Calculated properties

r²SCAN predicts that GeSi3 [P-4m2] has a mean static permittivity of 12.3, a mean polar phonon of 33 meV and a mean phonon of 37 meV.